Compound  Symmetry  System  Theory  Average isotropic surface stress (positive = tensile) [N/m]
cubic TiPbO₃ (310)  Pm3̄m  terminated by a half-occupied layer of O over PbTiO  r²SCAN  1.5